{"formula": "NaNd3GeS7", "sg": "P63, #173", "xc": "r²SCAN", "frequency of the highest polar LO mode [1/cm]": 436}
{"formula": "K4GeO4", "sg": "P-1, #2", "xc": "r²SCAN", "heat of formation [eV per atom]": -1.82}
{"formula": "BaSrSi", "sg": "P4/nmm, #129", "xc": "r²SCAN", "calculated bandgap [eV]": 0.08}
{"formula": "Ba2AlTe3O12", "sg": "R-3m, #166", "xc": "r²SCAN", "width of the hyperbolic frequency range [eV]": 0.00, "⟨ε_2^inter⟩ (800–2500 nm)": 0.73}
{"formula": "ordered Hf0.75Ti0.25S2", "sg": "C2/m, #12", "xc": "evGW@r²SCAN", "calculated minimum direct band gap [eV]": 1.322}
{"formula": "HfCoNiPt", "sg": "Pmmm, #47", "xc": "r²SCAN", "shear modulus [GPa]": 114, "Young's modulus E [GPa]": 290, "ν": 0.27, "density ρ [g/cm³]": 14.7, "B [GPa]": 210, "elastic anisotropy index Aᵁ": 0.35}
{"formula": "marcasite-type RuP2", "sg": "Pnnm, #58", "case": "geometry: r2SCAN", "experiment": "optical gap 0.8 eV (single crystal, 298 K, contains 0.85 wt% Sn from flux, optical absorption edge)", "xc": "r²SCAN with independent particles and HSE06's gap, where absorption reaches 1 per μm", "remark": "by direct transitions alone, 0.74 eV above the indirect gap", "calculated optical bandgap [eV]": 1.79}
{"formula": "(1 0 0)-oriented PbTi2O5 surface", "sg": "Pmmn, #59", "case": "3.7 Å slab", "xc": "WC", "calculated minimum direct band gap [eV]": 3.560}